First-principles data

At the r2SCAN with spin–orbit coupling level, Rb2Si4O9 (P63/m) shows a spin-orbit-induced spin splitting in the valence band of 0.00 meV, a VB spin-splitting coefficient α of 0.00 eV Å, a conduction-band spin splitting Δ<sub>c</sub> of 0.00 meV and a conduction-band spin-splitting constant α of 0.00 eV Å. According to r2SCAN, Nb2MnCo9 (P4/mmm) has a g(E<sub>F</sub>) of 0.70 per eV per atom.